DFT results

Calculations on Ba2CoTeO6 (Fm-3m) with HSE06 yield a maximum absolute local magnetic moment on Co (atomic-sphere integration) of 2.65 μB. Calculations on Ca2TaMoO6 (P2_1/m) with HSE06 yield a maximum absolute local magnetic moment on Mo (atomic-sphere integration) of 1.57 μB. Calculations on β-TiBr3 with HSE06 yield a maximum absolute local magnetic moment on Ti (atomic-sphere integration) of 0.78 μB. Calculations on Bi2MnGaO6 (P1) with HSE06 yield a maximum absolute local magnetic moment on Mn (atomic-sphere integration) of 3.31 μB. Calculations on Mg30FeCrO32 (Pmmm) with HSE06 yield a maximum absolute local magnetic moment on Fe (atomic-sphere integration) of 3.43 μB and a maximum absolute local magnetic moment on Cr (atomic-sphere integration) of 3.15 μB. With HSE06, we obtain for Ag3Ni2PtO6 (C2/m) a maximum absolute local magnetic moment on Ni (atomic-sphere integration) of 1.57 μB.